First-principles data

According to PET-OMat-S (machine-learned potential), Hf2Nb2VN5 in I4/mmm has a volume of the unit cell (20 atoms) of 219.2 Å³. According to HSE06 hybrid DFT, BaGaGeZn2 in I4mm, No. 107 has a cell volume of 220.3 Å³ and a number of formula units Z of 2. At the HSE06 hybrid DFT level, Al2Cu3Ni in P-3m1, No. 164 shows a volume of the unit cell of 76.67 Å³ and a number of atoms in the cell of 6. At the r²SCAN+D3(BJ) level, Ag2HgSe4Sn in I-42m, No. 121 shows a volume of the unit cell of 443.0 Å³, a number of formula units Z of 2 and a volume per atom of 27.69 Å³. At the r2SCAN meta-GGA level, BeSe4Zn3 in P-43m, No. 215 shows a conventional cell volume of 170.1 Å³ and a number of atoms in the cell of 8. At the r²SCAN+rVV10 level, C4H6S4 in P21/c, No. 14 shows a unit cell volume of 349.9 Å³ and a number of formula units Z of 2. According to SCAN+rVV10, Ge12PbSn3 in P3m1, No. 156 has a unit cell volume (Z = 1) of 410.3 Å³. At the r2SCAN meta-GGA level, omega-Mo shows a unit cell volume of 47.96 Å³ and a number of atoms in the cell of 3. According to r2SCAN meta-GGA, Ti4SiC2 in P63/mmc has a cell volume of 182.0 Å³ and a number of atoms in the cell of 14. At the r²SCAN+U level, LaMoO4 in I41/a, No. 88 shows a volume of the unit cell of 341.5 Å³ and a number of formula units Z of 4. According to DFT (PBEsol), Ba2Zn3As2O2 in I4/mmm has a unit cell volume (18 atoms) of 336.2 Å³ and a volume per atom of 18.68 Å³. According to r2SCAN meta-GGA, AlCrF6 in R-3, No. 148 has a unit cell volume (hexagonal axes, Z = 3) of 268.7 Å³. At the r2SCAN meta-GGA level, CaGeO7SiTi in P1, No. 1 shows a unit cell volume of 131.9 Å³ and a number of atoms in the cell of 11. According to HSE06 hybrid DFT, Hg2MgSe4Te2Zn3 in Cm, No. 8 has a conventional cell volume (24 atoms) of 663.3 Å³ and a volume per atom of 27.64 Å³. At the PET-OMAD-S+D3(BJ) (machine-learned potential) level, CdMgSSe in Pmc21, No. 26 shows a cell volume (8 atoms) of 196.1 Å³ and a volume per atom of 24.51 Å³. According to r2SCAN meta-GGA, Mg6O8Zr in Fm-3m, No. 225 has a volume of the conventional unit cell of 627.5 Å³, a number of atoms in the cell of 60 and a volume per atom of 10.46 Å³. At the r²SCAN+rVV10 level, Br6Cs2GeSn in Amm2, No. 38 shows a cell volume (20 atoms) of 733.6 Å³. At the r²SCAN+rVV10 level, Li3HoBr6 in C2/m shows a unit cell volume of 506.2 Å³ and a number of atoms in the cell of 20. At the r2SCAN meta-GGA level, RuPo2 in Pa-3 shows a cell volume (Z = 4) of 299.5 Å³ and a volume per atom of 24.96 Å³. According to r2SCAN meta-GGA, GaInMg6 in P4/mmm, No. 123 has a cell volume of 169.2 Å³ and a number of atoms in the cell of 8. According to DFT (PBE), Bi2TeO6 in P21/c has a unit cell volume (Z = 2) of 250.9 Å³ and a volume per atom of 13.94 Å³. At the r²SCAN+rVV10 level, As2RbSe4 in P-1, No. 2 shows a conventional cell volume of 383.9 Å³ and a number of formula units Z of 2. At the PET-OMat-S (machine-learned potential) level, As2Si2TaV in P4mm, No. 99 shows a cell volume (Z = 1) of 92.44 Å³ and a volume per atom of 15.41 Å³. At the HSE06 hybrid DFT level, Pb2SSe4TeZn4 in Cm, No. 8 shows a cell volume of 681.8 Å³, a number of formula units Z of 2 and a volume per atom of 28.41 Å³.